Simulation summary

Ba5Bi2O2 (C2/m)
functional: r2SCAN+rVV10
convex hull distance ΔE_hull: 89 meV/atom
cohesive energy: 4.32 eV atom⁻¹
volumetric mass density: 6.13 g/cm³
DFT+SOC formation energy: -1.878 eV atom⁻¹

Na2PbUF8 (No. 47)
functional: r2SCAN+U
convex hull distance ΔE_hull: 35 meV/atom
volumetric mass density: 5.93 g/cm³